Calculations on C20H12N2O2 (P-1, #2) with r²SCAN+rVV10 yield a C44 of 4.2 GPa, a C55 of 8.6 GPa, a C66 of 9.6 GPa, a C14 of -0.4 GPa, a C15 of 1.1 GPa and a C16 of -0.3 GPa.
With r2SCAN meta-GGA, we obtain for CaCuSF (P4/nmm, #129) a C11 of 163 GPa, a C12 of 38.6 GPa, a C13 of 57.4 GPa, a C33 of 116 GPa, a C44 of 41.4 GPa and a C66 of 30.7 GPa.
With r2SCAN meta-GGA, we obtain for Sc8Al2Sn (C2/m) a C11 of 153 GPa, a C12 of 36.9 GPa, a C13 of 18.4 GPa, a C22 of 129 GPa, a C23 of 33.9 GPa and a C33 of 154 GPa.
With r²SCAN+rVV10, we obtain for C5H12Cl2N4OZn (P-1, #2) a C11 of 16.2 GPa, a C12 of 11.3 GPa, a C13 of 4.0 GPa, a C22 of 31.1 GPa, a C23 of 12.9 GPa and a C33 of 24.8 GPa.
With r2SCAN meta-GGA, we obtain for Y3InO (Pm-3m, #221) a C11 of 151 GPa, a C12 of 55.1 GPa and a C44 of 52.7 GPa.
Calculations on Zr3CoBi (P21/m, #11) with r2SCAN meta-GGA yield a C11 of 151 GPa, a C12 of 80.2 GPa, a C13 of 65.9 GPa, a C22 of 133 GPa, a C23 of 83.0 GPa and a C33 of 184 GPa.
Calculations on Y4Mg2C (Cmmm) with r2SCAN meta-GGA yield a C11 of 112 GPa, a C12 of 33.9 GPa, a C13 of 33.2 GPa, a C22 of 83.0 GPa, a C23 of 36.9 GPa and a C33 of 105 GPa.
Calculations on EuBe13 (Fm-3c) with r2SCAN meta-GGA yield a C11 of 285 GPa, a C12 of 11.6 GPa and a C44 of 119 GPa.
Calculations on HoCoGe (Pnma, #62) with r2SCAN meta-GGA yield a C44 of 73.9 GPa, a C55 of 62.6 GPa and a C66 of 69.1 GPa.
With r2SCAN meta-GGA, we obtain for Ti6ON2 (P-31m, #162) a C11 of 409 GPa, a C12 of 76.3 GPa, a C13 of 88.7 GPa, a C33 of 411 GPa, a C44 of 64.3 GPa and a C15 of 46.1 GPa.
With r2SCAN meta-GGA, we obtain for Ca2Ni4Ge3Si (P-4m2) a C11 of 180 GPa, a C12 of 45.5 GPa, a C13 of 94.5 GPa, a C33 of 159 GPa, a C44 of 59.5 GPa and a C66 of 33.5 GPa.
Calculations on Zr4CoNiP2 (Pm, #6) with r2SCAN meta-GGA yield a C11 of 295 GPa, a C12 of 102 GPa, a C13 of 88.2 GPa, a C22 of 258 GPa, a C23 of 116 GPa and a C33 of 236 GPa.